{"compound": "Sc7As2Te2", "space_group": "Imm2", "method": "r2SCAN", "calculated fundamental gap including spin–orbit effects [eV]": 0.00}